Calculated properties

According to r2SCAN+rVV10 with HSE06 band edges, ML MoTe2 in contact with Cu3Au (111) (remark: this method failed a lab check: a barrier's change between two contacts, against spectra) has an n-type Schottky barrier height of 0.542 eV and a p-type Schottky barrier height of 0.834 eV. According to r2SCAN+rVV10 with HSE06 band edges, a cubic LaPt2 (100) contact on cubic Cu3TaSe4 (100) (remark: this method failed a lab check: a barrier's change between two metals on one substrate) has an n-type Schottky barrier height of 0.47 eV and a p-type Schottky barrier height of 1.92 eV. According to HSE06, P in place of Ge at the interface of NiGe(101) on Ge(111) (1.79×10¹⁴ per cm²) (remark: an idealized interface; the same calculation in r2SCAN failed its lab check) has an electron SBH of 0.54 eV and a SBH for holes of 0.21 eV. According to r2SCAN+rVV10 with HSE06 band edges, a film of Co (0001) on La2O3 (0001) (A-type sesquioxide structure) has an n-type Schottky barrier height of 1.88 eV. According to r2SCAN+rVV10 with HSE06 band edges, Fm-3m Au(111) on Pna21 ZnSiN2(120) (remark: this method failed a lab check: a barrier's change between two metals on one substrate) has an n-type Schottky barrier height of 2.71 eV and a p-type Schottky barrier height of 2.17 eV. According to r2SCAN+rVV10 with HSE06 band edges, Pbcn Mo2C(010) on Pnma Ca2GeO4(100) (remark: this method failed a lab check: a barrier's change between two metals on one substrate) has an n-type Schottky barrier height of 1.11 eV and a p-type Schottky barrier height of 4.34 eV. According to r2SCAN+rVV10 with HSE06 band edges, monolayer h-BN on ZrSiS has an n-type Schottky barrier height of 3.655 eV and a p-type Schottky barrier height of 1.966 eV. At the r2SCAN+rVV10 with HSE06 band edges level, P63/mmc Hf2S(10-12) on I-42d CuAlSe2(110) (remark: this method failed a lab check: a barrier's change between two metals on one substrate) shows an n-type Schottky barrier height of 0.75 eV and a p-type Schottky barrier height of 1.56 eV. At the r2SCAN+rVV10 with HSE06 band edges level, P63/mmc Cr2AlC(0001) on Im-3 IrAs3(110) (remark: this method failed a lab check: a barrier's change between two metals on one substrate) shows an n-type Schottky barrier height of 1.04 eV and a p-type Schottky barrier height of -0.32 eV. At the r2SCAN+rVV10 with HSE06 band edges level, a film of TiAl (101) on ZnO (10−10) (wurtzite structure) shows an n-type Schottky barrier height of -0.51 eV. At the r2SCAN with HSE06 band edges level, an Al/AlGaAs2 (110) Schottky junction (remark: this method failed a lab check: a barrier's change between two contacts on one III–V crystal; this method failed a lab check: a barrier's change between two nitrides or other such compounds on Si or Ge) shows an n-type Schottky barrier height of 0.88 eV and a p-type Schottky barrier height of 0.86 eV. In experiments on Cu on ZrO2, the Schottky barrier for electrons is 3.25 eV (ALD film on (100) Si, internal photoemission). According to r2SCAN+rVV10 with HSE06 band edges, a film of Cu (001) on ZrO2 (111) (baddeleyite structure) has an n-type Schottky barrier height of 1.27 eV. At the r2SCAN with HSE06 band edges level, Zn on 3C-SiC(110) (remark: this method failed its lab check) shows an n-type Schottky barrier height of 0.78 eV and a p-type Schottky barrier height of 1.44 eV. At the r2SCAN with HSE06 band edges level, ScPd3 on 3C-SiC(001) (remark: this method failed its lab check) shows an n-type Schottky barrier height of 0.67 eV and a p-type Schottky barrier height of 1.55 eV. According to r2SCAN+rVV10 with HSE06 band edges, a cubic Pd3Sn (110) contact on rhombohedral CaSnF6 (01-12) (remark: this method failed a lab check: a barrier's change between two metals on one substrate) has an n-type Schottky barrier height of 1.14 eV and a p-type Schottky barrier height of 6.83 eV. According to r2SCAN with HSE06 band edges, a Re/diamond (110) Schottky junction (remark: this method failed its lab check) has an n-type Schottky barrier height of 4.26 eV and a p-type Schottky barrier height of 1.03 eV.